DFT results

Q: What does PBEsol+DMFT give for Cu2CdVS2Se2 [Fmm2, no. 42] (lattice parameters set to Cu2CdSnS2Se2 values)?
A: The Sommerfeld coefficient γ is 38.832 mJ/(mol K²).

Q: What does PBEsol+DMFT give for TiCu2Ni2 [I4/mmm, no. 139]?
A: The Sommerfeld coefficient γ is 15.130 mJ/(mol K²).

Task: estimate the PBEsol+DMFT result for L12 NbRh3.
Answer: Sommerfeld coefficient γ 5.840 mJ/(mol K²)

Q: What does PBEsol+DMFT give for FeIr5 [Cmmm, no. 65] (-1.2% strain applied along the [100] axis)?
A: The Sommerfeld coefficient γ is 23.736 mJ/(mol K²).

Task: estimate the PBEsol+DMFT result for Hf2Nb2Zn [I4/mmm, no. 139].
Answer: Sommerfeld coefficient γ 13.585 mJ/(mol K²)

Task: estimate the PBEsol+DMFT result for Ni5Al3 [Cmmm] (+2% biaxial strain in the (100) plane).
Answer: Sommerfeld coefficient γ 15.464 mJ/(mol K²)

Task: estimate the PBEsol+DMFT result for a TiPtGa(11-20) slab [P63/mmc, no. 194] (film 6.5 angstroms in thickness).
Answer: Sommerfeld coefficient γ 8.832 mJ/(mol K²)

Q: What does PBEsol+DMFT give for HfFeGa5 [P4/mmm, no. 123] (-1.2% strain applied along the [100] axis)?
A: The Sommerfeld coefficient γ is 7.147 mJ/(mol K²).

Task: estimate the PBEsol+DMFT result for Y6FeAs2 [P-62m, no. 189].
Answer: Sommerfeld coefficient γ 30.033 mJ/(mol K²)

Q: What does PBEsol+DMFT give for WTa2VC3 [R3m, no. 160]?
A: The Sommerfeld coefficient γ is 7.420 mJ/(mol K²).

Task: estimate the PBEsol+DMFT result for LiZrCoPb [P4/nmm, no. 129].
Answer: Sommerfeld coefficient γ 8.540 mJ/(mol K²)

Q: What does PBEsol+DMFT give for LiPd2Ni9 [P-3m1, no. 164] (lattice parameters set to LiPd2Cu9 values)?
A: The Sommerfeld coefficient γ is 332.4 mJ/(mol K²).

Task: estimate the PBEsol+DMFT result for Ta2Co [I4/mcm, no. 140] (-2% (110) biaxial strain).
Answer: Sommerfeld coefficient γ 5.964 mJ/(mol K²)

Task: estimate the PBEsol+DMFT result for a 2D slab of copper carbodiimide (CuCN2) [Cmcm, no. 63] (number of layers: 1).
Answer: Sommerfeld coefficient γ 3.528 mJ/(mol K²)

Q: What does PBEsol+DMFT give for SnVS4 [R3m, no. 160]?
A: The Sommerfeld coefficient γ is 20.454 mJ/(mol K²).

Task: estimate the PBEsol+DMFT result for Zr5TiIr2 [P-4m2, no. 115].
Answer: Sommerfeld coefficient γ 28.072 mJ/(mol K²)

Q: What does PBEsol+DMFT give for the (0001) surface of Co [P6/mmm] (10.4 Å film)?
A: The Sommerfeld coefficient γ is 17.20 mJ/(mol K²).

Task: estimate the PBEsol+DMFT result for Heusler MgNi2Sb.
Answer: Sommerfeld coefficient γ 4.464 mJ/(mol K²)

Q: What does PBEsol+DMFT give for MoWCrPdN [Pmmm, no. 47]?
A: The Sommerfeld coefficient γ is 18.025 mJ/(mol K²).

Q: What does PBEsol+DMFT give for Zr4FePd [P4/mmm]?
A: The Sommerfeld coefficient γ is 22.638 mJ/(mol K²).

Q: What does PBEsol+DMFT give for Ni3Ag [Pmm2, no. 25]?
A: The Sommerfeld coefficient γ is 91.64 mJ/(mol K²).

Q: What does PBEsol+DMFT give for Nb4Ta3Mo2 [P-3m1, no. 164]?
A: The Sommerfeld coefficient γ is 20.781 mJ/(mol K²).

Task: estimate the PBEsol+DMFT result for Ba4NiBiO8 [Cmmm, no. 65] (+3% strain applied along the [001] axis).
Answer: Sommerfeld coefficient γ 14.98 mJ/(mol K²)

Q: What does PBEsol+DMFT give for ZrTi2CuN [P4/mmm, no. 123]?
A: The Sommerfeld coefficient γ is 11.910 mJ/(mol K²).

Task: estimate the PBEsol+DMFT result for TiMo2Co [Imm2, no. 44].
Answer: Sommerfeld coefficient γ 23.044 mJ/(mol K²)

Q: What does PBEsol+DMFT give for La2Ni3ZnSb4 [P-4m2, no. 115] (+0.5% strain applied along the [110] axis)?
A: The Sommerfeld coefficient γ is 10.01 mJ/(mol K²).

Q: What does PBEsol+DMFT give for Ti2Co4CuAg [P4/mmm, no. 123] (under an applied pressure of 10 GPa) (remark: doubtful: the k-mesh, or the interpolation on it, may be too coarse)?
A: The Sommerfeld coefficient γ is 48.576 mJ/(mol K²).

Task: estimate the PBEsol+DMFT result for Sc3MoHf3N8 [R-3m, no. 166].
Answer: Sommerfeld coefficient γ 16.20 mJ/(mol K²)

Q: What does PBEsol+DMFT give for Ti2VS3Se3 [Cm] (on the lattice of Mo2VS3Se3)?
A: The Sommerfeld coefficient γ is 23.715 mJ/(mol K²).

Task: estimate the PBEsol+DMFT result for Pd5Cu2Sb [I4/mmm].
Answer: Sommerfeld coefficient γ 8.688 mJ/(mol K²)

Q: What does PBEsol+DMFT give for TiAgGa [P63/mmc, no. 194] (+1% (0001) biaxial strain)?
A: The Sommerfeld coefficient γ is 10.215 mJ/(mol K²).

Q: What does PBEsol+DMFT give for MoPt2Co [Cmcm, no. 63]?
A: The Sommerfeld coefficient γ is 18.656 mJ/(mol K²).